Calculations on SrAl2HfO6 (R32) (at 1.5 GPa) with GGA-PBEsol yield a calculated smallest direct gap of 3.792 eV.